Simulation summary

Li2BiNbO6 (space group R3); DFT-PBE; cell volume V (hexagonal axes, Z = 3): 342.2 Å³